Calculated properties

Al₃Ga₄Y₂ (space group No. 64) was studied in r²SCAN, where its energy above hull equals 26 meV/atom, its cohesive energy equals 3.86 eV/atom, its states at Fermi level equals 0.31 per eV per atom, its unenhanced Sommerfeld coefficient equals 6.66 mJ/(mol K²) and its density equals 5.23 g/cm³.
AsBaSe₃ (space group No. 14) was studied in r²SCAN+rVV10, where its isochoric heat capacity (50 K) equals 58.0 J/(mol K), its isochoric heat capacity (100 K) equals 91.5 J/(mol K), its isochoric heat capacity (200 K) equals 113.0 J/(mol K), its isochoric heat capacity (298 K) equals 119.0 J/(mol K), its isochoric heat capacity (600 K) equals 123.0 J/(mol K) and its isochoric heat capacity (1000 K) equals 124.0 J/(mol K).
Within r²SCAN+rVV10, PtIrSe4 (space group P2/m) is found to have an energy above hull of 20 meV/atom, a cohesive energy of 4.50 eV/atom, a states at Fermi level of 0.25 per eV per atom, an unenhanced Sommerfeld coefficient of 3.60 mJ/(mol K²), a density of 9.68 g/cm³ and a formation energy with spin-orbit coupling of -0.407 eV/atom.
Within r²SCAN, CSn₃Zr₅ (space group No. 193) is found to have an energy above hull of 0.0 meV/atom, a cohesive energy of 5.86 eV/atom, a states at Fermi level of 0.64 per eV per atom, an unenhanced Sommerfeld coefficient of 13.50 mJ/(mol K²), a density of 7.51 g/cm³ and a formation energy with spin-orbit coupling of -0.768 eV/atom.
CdCoInNi (space group No. 216) was studied in PBEsol+DMFT (remark: not the ground state), where its electronic heat capacity coefficient γ equals 16.060 mJ/(mol K²).
Ir₅RhY₆ (space group No. 65) was studied in r²SCAN, where its energy above hull equals 1 meV/atom, its cohesive energy equals 6.35 eV/atom, its states at Fermi level equals 0.28 per eV per atom, its unenhanced Sommerfeld coefficient equals 7.9 mJ/(mol K²), its density equals 11.08 g/cm³ and its formation energy with spin-orbit coupling equals -0.848 eV/atom.
Within r²SCAN+U, Ba₂Ge₂MnO₇ (space group No. 113) is found to have an isochoric heat capacity (50 K) of 61 J/(mol K), an isochoric heat capacity (100 K) of 125 J/(mol K), an isochoric heat capacity (200 K) of 197 J/(mol K), an isochoric heat capacity (298 K) of 235 J/(mol K), an isochoric heat capacity (600 K) of 278 J/(mol K) and an isochoric heat capacity (1000 K) of 292 J/(mol K).
Co₃In₂RhTi₂ (space group No. 224) (double counting: fixed, bands: r2scan, kelvin: 600) was studied in r²SCAN+DMFT at 600 K with a fixed double counting, where its magnetic ions' share of the states at the poorer edge of the gap by DMFT, taken as 0 if there is no gap or a wide band sets it equals 0.00 % and its electronic heat capacity coefficient by DMFT equals 39.2 mJ/(mol K²).
Within r²SCAN+rVV10, Ba₂S₃Sr (space group No. 164) is found to have an isochoric heat capacity (50 K) of 53.4 J/(mol K), an isochoric heat capacity (100 K) of 105.6 J/(mol K), an isochoric heat capacity (200 K) of 135.6 J/(mol K), an isochoric heat capacity (298 K) of 142.8 J/(mol K), an isochoric heat capacity (600 K) of 148.2 J/(mol K) and an isochoric heat capacity (1000 K) of 148.8 J/(mol K).
Within r²SCAN, Ba₂Cu₂O₁₃P₂Te₂ (space group No. 15) is found to have a vibrational entropy (50 K) of 50 J/(mol K), a vibrational entropy (100 K) of 149 J/(mol K), a vibrational entropy (200 K) of 323 J/(mol K), a vibrational entropy (298 K) of 462 J/(mol K), a vibrational entropy (600 K) of 766 J/(mol K) and a vibrational entropy (1000 K) of 1016 J/(mol K).
ErMgAg (space group P-62m) was studied in a learned potential, harmonic, on a structure that the potential relaxed and DFT didn't, where its ratio of the lowest phonon gap's upper edge to its lower (1 if there is no gap) by a learned potential equals 1.64, its zero-point energy by a learned potential equals 23.6 meV per atom and its vibrational entropy at 298 K by a learned potential equals 124.2 J/(mol K).
ThGeO4 (space group I41/amd) was studied in r²SCAN, where its isochoric heat capacity (50 K) equals 19.2 J/(mol K), its isochoric heat capacity (100 K) equals 52.8 J/(mol K), its isochoric heat capacity (200 K) equals 93.6 J/(mol K), its isochoric heat capacity (298 K) equals 114.6 J/(mol K), its isochoric heat capacity (600 K) equals 138.0 J/(mol K) and its isochoric heat capacity (1000 K) equals 145.2 J/(mol K).
C₂Fe₂La (space group No. 139) (biaxial ε_∥ = +1.5%, (001) plane) was studied in PBEsol+DMFT, where its electronic heat capacity coefficient γ equals 7.825 mJ/(mol K²).
Within PBEsol+DMFT, AuCa₂Co₃ (space group No. 166) (biaxial ε_∥ = -1%, (101̄0) plane) is found to have an electronic heat capacity coefficient γ of 132.12 mJ/(mol K²).
Within r²SCAN, Ag₂GaMg (space group No. 123) is found to have an energy above hull of 26 meV/atom, a cohesive energy of 2.67 eV/atom, a states at Fermi level of 0.28 per eV per atom, an unenhanced Sommerfeld coefficient of 2.64 mJ/(mol K²) and a density of 7.45 g/cm³.
Within r²SCAN+rVV10, AlBa₂Se₄ (space group No. 11) is found to have an energy above hull of 44 meV/atom, a cohesive energy of 4.49 eV/atom, a states at Fermi level of 0.07 per eV per atom, an unenhanced Sommerfeld coefficient of 1.19 mJ/(mol K²) and a density of 4.93 g/cm³.
Ag₃Pt (space group No. 166) was studied in r²SCAN, where its energy above hull equals 6 meV/atom, its cohesive energy equals 3.61 eV/atom, its states at Fermi level equals 0.33 per eV per atom, its unenhanced Sommerfeld coefficient equals 3.12 mJ/(mol K²), its density equals 13.03 g/cm³ and its formation energy with spin-orbit coupling equals -0.030 eV/atom.
Within r²SCAN, AsGa₃O₇ (space group No. 160) is found to have a vibrational entropy (50 K) of 12 J/(mol K), a vibrational entropy (100 K) of 50 J/(mol K), a vibrational entropy (200 K) of 131 J/(mol K), a vibrational entropy (298 K) of 202 J/(mol K), a vibrational entropy (600 K) of 361 J/(mol K) and a vibrational entropy (1000 K) of 492 J/(mol K).
Within r²SCAN, Ni3Ga4 with Ag on 12 of 24 Ni sites and Zn on 16 of 32 Ga sites (remark: it fails the test of stability) is found to have a volume change on forming from the elements of -4.41 %, a heat of formation of -0.155 eV/atom and an energy above competing phases of 0.083 eV/atom.
AgCl₂F₄Ir (space group No. 12) was studied in r²SCAN, where its isochoric heat capacity (50 K) equals 56.8 J/(mol K), its isochoric heat capacity (100 K) equals 104.0 J/(mol K), its isochoric heat capacity (200 K) equals 152.8 J/(mol K), its isochoric heat capacity (298 K) equals 173.6 J/(mol K), its isochoric heat capacity (600 K) equals 192.0 J/(mol K) and its isochoric heat capacity (1000 K) equals 196.8 J/(mol K).
Within r²SCAN, Fe2Ni3Pd2 (space group C2/m) is found to have an energy above hull of 108 meV/atom, a cohesive energy of 4.53 eV/atom, a states at Fermi level of 0.72 per eV per atom, an unenhanced Sommerfeld coefficient of 11.83 mJ/(mol K²) and a density of 9.60 g/cm³.
Co₂Pt₈V (space group No. 12) was studied in r²SCAN, where its energy above hull equals 45 meV/atom, its cohesive energy equals 5.66 eV/atom, its states at Fermi level equals 0.91 per eV per atom, its unenhanced Sommerfeld coefficient equals 23.5 mJ/(mol K²), its density equals 18.06 g/cm³ and its formation energy with spin-orbit coupling equals -0.235 eV/atom.
K₅Pb₂S₅ (space group No. 12) was studied in r²SCAN+rVV10, where its energy above hull equals 45 meV/atom, its cohesive energy equals 3.23 eV/atom, its states at Fermi level equals 0.19 per eV per atom, its unenhanced Sommerfeld coefficient equals 5.4 mJ/(mol K²), its density equals 3.49 g/cm³ and its formation energy with spin-orbit coupling equals -1.016 eV/atom.
Within r²SCAN, harmonic, at constant volume, BaS₉ (space group No. 1) (element: Ba) is found to have a harmonic heat capacity at 298 K by r2SCAN of 222 J/(mol K).